{"formula": "AlBMnO6Sn", "sg": "R3", "case": "keeping the HgAlBSnO6 lattice", "xc": "r2SCANh", "maximum site-projected spin moment [μB]": 4.573}
{"formula": "alpha-PbO2-type GeO2", "sg": "Pbcn", "case": "shear strain of +5.4% between the [001] and [010] directions", "xc": "AM05", "lowest optical phonon frequency at Γ (imaginary shown as negative) [1/cm]": 160.1}